triclinic CaGe<sub>2</sub>O<sub>5</sub> by DFT-r2SCAN → frequency of the strongest Raman-active phonon 825 cm-1, Raman peak area percent (strongest line) 20, absolute Raman efficiency of the dominant peak 64 ×10⁻⁹ per cm per sr, total Raman scattering efficiency 320 ×10⁻⁹ per cm per sr, isotropic average of the electronic dielectric tensor 3.54
Heusler ScPd2Sn (Fm-3m) by DFT-r2SCAN → frequency of the strongest Raman-active phonon 73 cm-1
Hf<sub>2</sub>ON<sub>2</sub> (I4/mmm) by DFT-r2SCAN → frequency of the strongest Raman-active phonon 670 cm-1, Raman peak area percent (strongest line) 41, absolute Raman efficiency of the dominant peak 270 ×10⁻⁹ per cm per sr, total Raman scattering efficiency 660 ×10⁻⁹ per cm per sr, isotropic average of the electronic dielectric tensor 4.94
Ba4Nb2O9 (P63/m) by DFT-r2SCAN → frequency of the strongest Raman-active phonon 55 cm-1, Raman peak area percent (strongest line) 18, absolute Raman efficiency of the dominant peak 130 ×10⁻⁹ per cm per sr, total Raman scattering efficiency 700 ×10⁻⁹ per cm per sr, isotropic average of the electronic dielectric tensor 3.76